DFT results

Task: estimate the r²SCAN result for Ba2SrZn2 (P4/mbm).
Answer: energy above the convex hull 68 meV per atom, crystal binding energy relative to isolated atoms 1.86 eV/atom, density of states at the Fermi level 0.69 per eV per atom, unrenormalised electronic heat capacity coefficient 8.10 mJ/(mol K²) and calculated density 4.22 g/cm^3

Task: estimate the r²SCAN result for Mg6PdIn5 (Cmmm).
Answer: energy above the convex hull 30 meV per atom, crystal binding energy relative to isolated atoms 2.41 eV/atom, density of states at the Fermi level 0.34 per eV per atom, unrenormalised electronic heat capacity coefficient 9.6 mJ/(mol K²) and calculated density 5.38 g/cm^3

Task: estimate the r²SCAN result for SrNiZn (C2/m).
Answer: energy above the convex hull 51 meV per atom, crystal binding energy relative to isolated atoms 2.78 eV/atom, density of states at the Fermi level 0.61 per eV per atom, unrenormalised electronic heat capacity coefficient 4.29 mJ/(mol K²) and calculated density 5.45 g/cm^3

Task: estimate the r2SCAN+rVV10 result for GeSbS (C2/m).
Answer: energy above the convex hull 68 meV per atom, crystal binding energy relative to isolated atoms 3.44 eV/atom, density of states at the Fermi level 0.17 per eV per atom, unrenormalised electronic heat capacity coefficient 1.20 mJ/(mol K²), calculated density 4.83 g/cm^3 and DFT+SOC formation energy -0.132 eV/atom

Q: What does r²SCAN give for VCrMnSi (F-43m)?
A: The energy above the convex hull is 16 meV per atom, the crystal binding energy relative to isolated atoms is 4.37 eV/atom, the density of states at the Fermi level is 0.53 per eV per atom, the unrenormalised electronic heat capacity coefficient is 5.00 mJ/(mol K²) and the calculated density is 6.57 g/cm^3.

Q: What does r²SCAN give for Hf2MnPd (Fm-3m)?
A: The energy above the convex hull is 174 meV per atom, the crystal binding energy relative to isolated atoms is 5.27 eV/atom, the density of states at the Fermi level is 0.93 per eV per atom, the unrenormalised electronic heat capacity coefficient is 8.76 mJ/(mol K²), the calculated density is 12.82 g/cm^3 and the DFT+SOC formation energy is -0.270 eV/atom.

Q: What does r²SCAN give for Ca16Si17N34 (F-43m)?
A: The energy above the convex hull is 48 meV per atom, the crystal binding energy relative to isolated atoms is 5.50 eV/atom, the density of states at the Fermi level is 0.22 per eV per atom, the unrenormalised electronic heat capacity coefficient is 34.2 mJ/(mol K²) and the calculated density is 3.14 g/cm^3.

Q: What does r²SCAN give for NiRhIn2 (P4/mmm)?
A: The energy above the convex hull is 83 meV per atom, the crystal binding energy relative to isolated atoms is 4.01 eV/atom, the density of states at the Fermi level is 0.58 per eV per atom, the unrenormalised electronic heat capacity coefficient is 5.44 mJ/(mol K²) and the calculated density is 10.2 g/cm^3.

Q: What does r²SCAN give for Rh2NiSb (P4/mmm)?
A: The energy above the convex hull is 54 meV per atom, the crystal binding energy relative to isolated atoms is 4.75 eV/atom, the density of states at the Fermi level is 0.32 per eV per atom, the unrenormalised electronic heat capacity coefficient is 3.00 mJ/(mol K²), the calculated density is 11.11 g/cm^3 and the DFT+SOC formation energy is -0.222 eV/atom.

Q: What does r²SCAN give for TbCd2 (P6/mmm)?
A: The energy above the convex hull is 0.0 meV per atom, the density of states at the Fermi level is 0.62 per eV per atom, the unrenormalised electronic heat capacity coefficient is 4.38 mJ/(mol K²), the calculated density is 8.76 g/cm^3 and the net magnetisation without the 4f contribution is 0.19 μB per formula unit.

Q: What does r²SCAN give for V6FePd (Pm-3)?
A: The energy above the convex hull is 9 meV per atom, the crystal binding energy relative to isolated atoms is 4.71 eV/atom, the density of states at the Fermi level is 0.69 per eV per atom, the unrenormalised electronic heat capacity coefficient is 12.96 mJ/(mol K²) and the calculated density is 7.41 g/cm^3.

Task: estimate the r²SCAN result for BaSrAgIn (Amm2).
Answer: energy above the convex hull 75 meV per atom, crystal binding energy relative to isolated atoms 2.63 eV/atom, density of states at the Fermi level 0.81 per eV per atom, unrenormalised electronic heat capacity coefficient 7.64 mJ/(mol K²) and calculated density 5.04 g/cm^3

Task: estimate the r²SCAN result for Mo2C (P-31m).
Answer: energy above the convex hull 19 meV per atom, crystal binding energy relative to isolated atoms 6.41 eV/atom, density of states at the Fermi level 0.64 per eV per atom, unrenormalised electronic heat capacity coefficient 4.53 mJ/(mol K²) and calculated density 9.07 g/cm^3
Measurements on Mo2C (hexagonal close-packed, P63/mmc) find a density of 9.18 g/cm³. Measurements on Mo2C (α-Mo2C, orthorhombic, carbon ordered, Pbcn) find a Sommerfeld coefficient of 6.81 mJ/(mol K²). Measurements on Mo2C (β, hexagonal, P63/mmc) find a cohesive energy of 7.18 eV per atom (atomization energy from thermochemical data at 298 K).

Task: estimate the r²SCAN result for Yb3Re2O10 (C2/m).
Answer: energy above the convex hull 61 meV per atom, crystal binding energy relative to isolated atoms 5.89 eV/atom, density of states at the Fermi level 0.94 per eV per atom, unrenormalised electronic heat capacity coefficient 33.3 mJ/(mol K²), calculated density 9.68 g/cm^3 and DFT+SOC formation energy -2.588 eV/atom

Task: estimate the r²SCAN result for Sc2Pt2Ga3Ge (Cm).
Answer: energy above the convex hull 14 meV per atom, crystal binding energy relative to isolated atoms 4.89 eV/atom, density of states at the Fermi level 0.24 per eV per atom, unrenormalised electronic heat capacity coefficient 4.48 mJ/(mol K²), calculated density 9.40 g/cm^3 and DFT+SOC formation energy -0.909 eV/atom

Q: What does r2SCAN+U give for La4NiFe3O12 (P-1)?
A: The energy above the convex hull is 9 meV per atom, the density of states at the Fermi level is 0.07 per eV per atom, the unrenormalised electronic heat capacity coefficient is 3.2 mJ/(mol K²) and the calculated density is 6.71 g/cm^3.